DFT results

crystal  space group  system  method  remark  result
HfZrTiPd4As4  Pm  -  DFT (r2SCAN)  -  rms displacement at 298 K (Ti, a) 0.072 Å; rms displacement at 298 K (Ti, b) 0.080 Å; rms displacement at 298 K (Ti, c) 0.077 Å; rms displacement at 298 K (Pd, a) 0.088 Å; rms displacement at 298 K (Pd, b) 0.083 Å; rms displacement at 298 K (Pd, c) 0.081 Å
AlB2Co5Sc2  P4/mbm  -  DFT (r2SCAN)  -  largest atomic moment 0.49 μB; magnetisation 0.03 T; size of the spin polarisation at Fermi level 3 %
K4Mg2PbSn  Amm2  -  DFT (r2SCAN)  -  volume 39.5 Å³ per atom
BiTaO4(010)/Rb2S(111) heterojunction  -  -  r²SCAN+rVV10 with HSE06 band edges  -  valence offset (film less substrate) -0.522 eV; conduction offset (film less substrate) 0.732 eV
Nd3Tl  Pm-3m  -  DFT (r2SCAN)  -  interband ε2 (0.5 eV) 46; interband ε2 (0.75 eV) 38; interband ε2 (1 eV) 38; interband ε2 (1.25 eV) 34; interband ε2 (1.5 eV) 38; interband ε2 (2 eV) 22
C3Gd2Re2  C2/m  -  DFT (r2SCAN)  -  mean Bader charge (Gd) 1.59 e; mean Bader charge (Re) 0.63 e; mean Bader charge (C) -1.48 e
ilmenite-type manganese metagermanate  -  -  optB88-vdW  doubtful: it includes the strain energy of another functional's geometry  formation energy -1.74 eV per atom
FLa5N4  Immm  -  DFT (r2SCAN)  -  absorption of a small sphere in water (400 to 700 nm) 7.8 μm²/μm³; absorption of a small sphere in water (700 to 1350 nm) 31 μm²/μm³
ordered In1.5Ga1.5S4  Imm2  neutral In vacancy (6-fold site), 28-atom supercell  PBEsol+D3(BJ)  -  density of states within about 0.4 eV of the Fermi level 0.117 states/eV per atom
Al3InN2P2  P3m1  -  DFT-PBEsol  -  bulk modulus 106 GPa
α-boron trioxide  -  +3% [0001] uniaxial strain, lateral dimensions fixed  DFT (LDA)  doubtful  hole mass (harmonic mean over directions) 3.652 m_e
Mn3S12Sb4Sm2  C2/m  -  DFT-PBEsol  -  formation energy -0.79 eV per atom